BaMg2O3 (C2/m, monoclinic)
functional: r²SCAN
volume of the unit cell (Z = 4): 379.0 Å³

InNaO (P4/mmm)
functional: GGA-PBEsol
volume of the unit cell: 49.77 Å³
number of formula units Z: 1

IrRh2P3I5Cl (Cm)
functional: r2SCAN+D3(BJ)
unit cell volume: 596.6 Å³
number of formula units Z: 2
volume per atom: 24.86 Å³

Sr3CdO4 (Cmmm)
functional: r²SCAN
conventional cell volume: 256.6 Å³
number of formula units Z: 2

chromium dioxide (I-42d, tetragonal)
functional: r2SCAN+U
unit cell volume (Z = 4): 200.9 Å³
volume per atom: 16.74 Å³

CaRuGe (P4/nmm, tetragonal)
functional: r²SCAN
unit cell volume: 123.7 Å³
number of atoms in the cell: 6

RbCN (Pmmn)
functional: HSE
unit-cell volume (Z = 2): 161.2 Å³
volume per atom: 26.86 Å³

TaRh3Co3Al (Amm2, orthorhombic)
functional: MACE-MPA-0 (machine-learned potential)
volume of the conventional unit cell: 214.0 Å³
number of atoms in the cell: 16